Simulation summary

DFT (r2SCAN) predicts that SmRu4B4 [I41/acd] has an optical reflectivity R at 450 nm of 53 %, an optical reflectivity R at 550 nm of 56 %, an optical reflectivity R at 633 nm of 57 % and an optical reflectivity R at 650 nm of 57 %.